First-principles data

Formula, Functional, Remark, Result
amorphous S58Sb24Ge18, r²SCAN+rVV10, a learned potential made the glass, mean Born effective charge (BEC) on germanium atoms 2.51 e; mean Born effective charge (BEC) on sulfur atoms -1.79 e; mean Born effective charge (BEC) on antimony atoms 2.43 e
amorphous Si0.89Al0.11O0.51N0.95, r²SCAN+rVV10, a learned potential made the glass, mean Born effective charge (BEC) on aluminum atoms 2.85 e; mean Born effective charge (BEC) on nitrogen atoms -2.31 e; mean Born effective charge (BEC) on oxygen atoms -1.97 e; mean Born effective charge (BEC) on silicon atoms 3.27 e
"amorphous Ta2O5-HfO2-ZrO2 (26.4 mol% HfO2 and 18.6 mol% ZrO2, balance Ta2O5)", r²SCAN+rVV10, a learned potential made the glass, mean Born effective charge (BEC) on hafnium atoms 5.18 e; mean Born effective charge (BEC) on oxygen atoms -2.49 e; mean Born effective charge (BEC) on tantalum atoms 6.10 e; mean Born effective charge (BEC) on zirconium atoms 5.51 e
amorphous Ta58Bi25Zn9Al8 oxide, r²SCAN+rVV10, a learned potential made the glass, mean Born effective charge (BEC) on aluminum atoms 3.29 e; mean Born effective charge (BEC) on bismuth atoms 4.44 e; mean Born effective charge (BEC) on oxygen atoms -2.47 e; mean Born effective charge (BEC) on tantalum atoms 6.01 e; mean Born effective charge (BEC) on zinc atoms 2.39 e